Calculated properties

Calculations on ScGa3N4 [Cm] (at 600 K) with r2SCAN yield a cubic anharmonic force as a percentage of the harmonic force at classical thermal displacements of 21, a % of heat-carrying phonon scattering from 4ph processes of 7 and a tunnelling contribution as a percentage of thermal conductivity of 1.